First-principles data

According to r²SCAN, the (131) surface of ScHf3S6 (space group C2/m) (ending in ScHf3S6 over ScHf3S6) has a γ_surf of 0.61 J/m2. At the r²SCAN level, the (501) face of monoclinic Ga3Cu3Te4Se2 (space group C2, monoclinic) shows a γ_surf of 0.39 J/m2. According to r²SCAN, the (011) face of orthorhombic IrBa3O5 (space group Immm, orthorhombic) has a γ_surf of 0.71 J/m2. According to r²SCAN+rVV10, the (10-1) face of monoclinic TlSbP2Se6 (space group P2_1, monoclinic) has a γ_surf of 0.21 J/m2. According to r²SCAN+rVV10, the (0001) face of rhombohedral InSbTe3 (space group R3m, rhombohedral) has a γ_surf of 0.17 J/m2. At the PBEsol+D3(BJ)+SOC level, the (100) face of monoclinic SnAuAs (space group C2, monoclinic) (film 13.3 angstroms in thickness) (remark: doubtful: it includes the strain energy of another functional's geometry) shows a γ_surf of 0.72 J/m2. At the HISS level, the (100) surface of HgZn4S3Se2 (space group Imm2) (5.9 Å film) (remark: doubtful: it includes the strain energy of another functional's geometry) shows a γ_surf of 0.45 J/m2. According to HSE, the (100) face of tetragonal Ga2Ni5Fe (space group I4/mmm, tetragonal) (film 9.2 angstroms in thickness) (remark: doubtful: it includes the strain energy of another functional's geometry) has a γ_surf of 1.56 J/m2. According to r²SCAN+rVV10, the (10-11) face of trigonal Mg2SrAs2 (space group P-3m1, trigonal) has a γ_surf of 0.67 J/m2. According to r²SCAN, the (110) surface of Sc2Mn3Al (space group C2) has a γ_surf of 1.69 J/m2. At the r²SCAN level, the (10-10) surface of TeO3 (space group R-3c) shows a γ_surf of 1.43 J/m2. According to r²SCAN, the (112) surface of TiCuSi2 (space group P4/nmm) (ending in Si over Ti) has a γ_surf of 1.77 J/m2.